First-principles data

With r²SCAN, we obtain for Sc2ZrCoPd8 [P4/mmm] (remark: the magnetic order is undecided) a net spin moment of 0.15 μB/atom. With r²SCAN, we obtain for IrNiLa [P-6m2] an electric field gradient V_zz at La of -9.86 ×10²¹ V/m², an asymmetry parameter η of the La EFG tensor of 0.00, an unsigned quadrupole coupling constant (QCC) of La of 49.1 MHz, a highest nuclear quadrupole resonance frequency of lanthanum of 10.5 MHz, an electric field gradient V_zz at Ni of -5.31 ×10²¹ V/m² and an asymmetry parameter η of the Ni EFG tensor of 0.00. With HSE06, we obtain for Sr2MgUO6 [P21/c] a cell volume per atom of 13.7 Å3/atom. With r²SCAN+rVV10, we obtain for Sn2PbCaCl8 [P-1] a cell volume per atom of 29.3 Å3/atom. With r²SCAN+U and HSE06, we obtain for LiMoP2O7 [P21] a static dielectric constant ε_0 of 5.7. Calculations on a neutral As vacancy in luzonite Ga0.75Al0.25As (arsenic chemical potential at its upper limit) with r²SCAN yield a ΔE_f of 4.05 eV. Calculations on a neutral Sb-on-Ga antisite (site 2 of 4) in ordered GaAs0.125Sb0.875 [P2] (vs. pure elements, 32 atoms/cell) with r²SCAN yield a ΔE_f of 2.16 eV. With r²SCAN+rVV10 with HSE06 band edges, we obtain for a Sn-on-Cd antisite in Sn3CdCs2Se8 [P212121] (under the most favorable growth conditions for the defect) a formation energy at the VBM for charge state +2 of -1.96 eV and a formation energy at the VBM for charge state 0 of 0.56 eV.